Task: estimate the r2SCAN+rVV10 result for Bi2CdBaCs2 [Pmc2_1, No. 26] (remark: without spin-orbit coupling).
Answer: computed band gap 0.30 eV